Within r2SCAN with spin–orbit coupling, hexagonal ZrO (remark: The undoped crystal's own electrons and holes change the coefficient by 10 μV/K or more up to 10²⁰ per cm³ at 300 K, up to 10²¹ at 600 K and up to 10²¹ at 900 K, and the second set's often at heavier doping and lower temperature too. Those values hang on the overlap, and on giving electrons and holes the same relaxation time. r2SCAN can close a real gap. HSE06 gives these bands no gap) is found to have a S (undoped, 300 K) of 9 μV/K, a S (undoped, 600 K) of 7 μV/K and a S (undoped, 900 K) of 2 μV/K.
BaSi2 [P4332] was studied in HSE06 with spin–orbit coupling, where its S (undoped, 300 K) equals 330 μV/K, its S (undoped, 600 K) equals 208 μV/K and its S (undoped, 900 K) equals 154 μV/K.
InAsSe3 [C2/m] was studied in HSE06 with spin–orbit coupling, where its Seebeck coefficient α (undoped, direction of maximum σ, T = 600 K) equals -197 μV/K, its Seebeck coefficient α (undoped, direction of maximum σ, T = 900 K) equals -163 μV/K, its undoped Seebeck coefficient along the second-best conducting direction at 600 K equals -815 μV/K and its undoped Seebeck coefficient along the second-best conducting direction at 900 K equals -564 μV/K.
TeSe2 [P21] was studied in HSE06 with spin–orbit coupling, where its Seebeck coefficient α (undoped, direction of maximum σ, T = 600 K) equals 440 μV/K, its Seebeck coefficient α (undoped, direction of maximum σ, T = 900 K) equals 304 μV/K, its undoped Seebeck coefficient along the second-best conducting direction at 600 K equals -78 μV/K, its undoped Seebeck coefficient along the third-best conducting direction at 600 K equals 406 μV/K and its undoped Seebeck coefficient along the third-best conducting direction at 900 K equals 280 μV/K.